Computed values

compound & symmetry & case & theory & cleavage energy [J/m²] \\
\hline
HfZrS4 & C2/m & sheet, 1 layer & r²SCAN+D3(BJ) & 0.33 \\